Calculated properties

## SbO(PO4) (C2/c)
r2SCAN meta-GGA results
high-frequency edge of the phonon DOS: 1199 1/cm
frequency of the uppermost LO branch as q → 0: 1199 1/cm
average phonon frequency ⟨ω⟩: 499 1/cm
Debye temperature from the mean phonon frequency: 957 K
largest phonon band gap: 119 1/cm
E_ZPE: 92.8 meV/atom

## C16H10ClNO2 (P-1)
r2SCAN+rVV10 shifted to the HSE06 gap results
long-wavelength refractive index: 1.88
electronic contribution to the dielectric constant: 3.55
n at 589 nm: 1.97
zero-frequency electronic birefringence Δn(0): 0.483
Δn at 589 nm: 0.580
Abbe value: 12

## Mg6SiAl (P4/mmm)
GGA-PBEsol results
lowest Γ-point phonon frequency excluding acoustic modes (imaginary reported as negative): 128.2 1/cm
e-ph resistivity at 300 K (I ∥ ab): 8.368 micro-ohm cm
ρ_c (phonon-limited, 300 K): 10.41 micro-ohm cm
total EPC strength λ: 0.411
mean free path of electrons at 300 K: 12.08 nm

## Cu15O14(O2) (P-1)
r2SCAN+U+rVV10 results
V/N: 10 Å^3/atom

## Sc4S (R-3m)
HSE06 hybrid DFT results
lowest Γ-point phonon frequency excluding acoustic modes (imaginary reported as negative): 85.35 1/cm

## URuSb2 (P4/nmm)
time-dependent r2SCAN results
main EELS peak energy (TDDFT): 17.3 eV

## Mn3ClF5 (Cmmm)
HSE06 hybrid DFT results
calculated min. direct gap: 4.50 eV

## NaPbScF6 (P-31c)
r2SCAN shifted to the HSE06 gap results
long-wavelength refractive index: 1.56
electronic contribution to the dielectric constant: 2.42
n at 589 nm: 1.57
zero-frequency electronic birefringence Δn(0): 0.006
Δn at 589 nm: 0.006
Abbe value: 48